HfZn2/Si(110) / DFT (r2SCAN) / interface energy 0.50 J/m2
C49-TiSi2/Si(110), with interfacial Pd / DFT (r2SCAN) / interface energy 0.89 J/m2
Mg2Cu/diamond(111) / DFT (r2SCAN) / interface energy 2.86 J/m2
Ta2Se/AlSb(110) / DFT (r2SCAN) / interface energy 0.09 J/m2
C49-TiSi2/ZnTe(001) / DFT (r2SCAN) / interface energy 0.88 J/m2
MoNi3/Si(111) / DFT (r2SCAN) / interface energy -0.48 J/m2
FeB4/AlN(000-1) / DFT (r2SCAN) / interface energy 2.18 J/m2
YC2/6H-SiC(000-1) / DFT (r2SCAN) / interface energy 1.60 J/m2
Ti/GaSb(110) / DFT (r2SCAN) / interface energy -0.28 J/m2
WSi2/InAlP2(110) / DFT (r2SCAN) / interface energy 2.02 J/m2
YPd3 on β-Ga2O3(001) / DFT (r2SCAN) / interface energy -0.27 J/m2
TiZn2 on α-Ga2O3(0001) / DFT (r2SCAN) / interface energy -4.04 J/m2
Au/O-terminated diamond(110) / DFT (r2SCAN) / interface energy 2.79 J/m2
ZrSi/Si(111), with interfacial S / DFT (r2SCAN) / interface energy 0.40 J/m2
NiSi/AlP(110) / DFT (r2SCAN) / interface energy 1.41 J/m2
PdSb on Si(111) / DFT (r2SCAN) / interface energy 0.26 J/m2